Simulation summary

DFT-PBEsol gives PtCoSn in C2/m a conventional cell volume (Z = 4) of 181.4 Å³.

hybrid DFT (HSE06) gives Ca3Sc2O6 in I4/mmm a conventional cell volume (Z = 2) of 301.6 Å³.

r2SCAN+rVV10 predicts that ZnSnWSe5 in P3 has a cell volume V of 774.1 Å³, a number of formula units Z of 4 and a volume per atom of 24.19 Å³.

DFT (r2SCAN) gives YMg7Ag5 in Imm2 a volume of the conventional unit cell (26 atoms) of 525.2 Å³.

vdW-DF3-opt2 predicts that YAuIn5 in P4/mmm has a volume of the unit cell of 171.0 Å³, a number of formula units Z of 1 and a volume per atom of 24.43 Å³.

r2SCAN+rVV10 predicts that Zr2Hf2PtSe10 in P3m1 has a unit cell volume of 370.1 Å³ and a number of formula units Z of 1.

DFT-PBEsol predicts that In3Au2SbP4 in Cm has a unit-cell volume of 403.3 Å³ and a number of atoms in the cell of 20.

HSE12 predicts that K2Li2SnSe4 in C2/m has a unit cell volume (18 atoms) of 445.8 Å³.

HSEsol predicts that MnP-type cobalt monophosphide has a conventional cell volume (Z = 4) of 86.48 Å³.

PET-OMat-S (machine-learned potential) predicts that Zr2Ti2CrN5 in I4mm (remark: not the ground state) has a conventional cell volume (20 atoms) of 213.5 Å³.

r2SCAN+rVV10 predicts that Tl2Cu2HfTe4 in Ibam has a volume of the unit cell (36 atoms) of 1054 Å³.

DFT-PBEsol gives TaW2Nb in C2/m a cell volume V (8 atoms) of 131.7 Å³.

DFT (r2SCAN) predicts that CuNbMo14 in Cmmm has a unit cell volume (Z = 2) of 500.1 Å³.

SevenNet-0 (machine-learned potential) predicts that AgBiTa4O12 in P-1 has a cell volume V (18 atoms) of 334.1 Å³ and a volume per atom of 18.56 Å³.

r2SCAN+rVV10 gives AuInSnSe3 in Cmcm a unit cell volume of 601.4 Å³ and a number of formula units Z of 4.

DFT (r2SCAN) gives perovskite MgGeO3 in Pnma a volume of the conventional unit cell (20 atoms) of 183.2 Å³ and a volume per atom of 9.160 Å³.

r2SCANh predicts that Rb2CuFeCl6 in I4/mmm has a cell volume of 479.8 Å³, a number of atoms in the cell of 20 and a volume per atom of 23.99 Å³.

MACE-MPA-0 (machine-learned potential) predicts that Co4Pt5Cu in P4/mmm has a volume of the unit cell (Z = 1) of 135.9 Å³.

PET-OMat-S+D3(BJ) (machine-learned potential) predicts that Sc3GaN4 in I4/mmm has a volume of the conventional unit cell of 174.5 Å³ and a number of formula units Z of 2.

RPBE gives β′-AuZn a volume of the unit cell (Z = 1) of 33.18 Å³.

r2SCAN+U+rVV10 predicts that Li4MnI6F in F-43m has a unit cell volume (Z = 4) of 1532 Å³.

DFT-PBEsol predicts that SrZn2 in Cmmm (remark: doubtful: the cell's symmetry or starting geometry may have kept it from a lower structure) has a unit-cell volume of 144.4 Å³ and a number of atoms in the cell of 6.

DFT (LDA) predicts that hcp Y in P63/mmc has a conventional cell volume of 59.86 Å³, a number of atoms in the cell of 2 and a volume per atom of 29.93 Å³.

DFT (LDA) predicts that Ba2PbP2 in Cmc2_1 has a cell volume (20 atoms) of 605.0 Å³.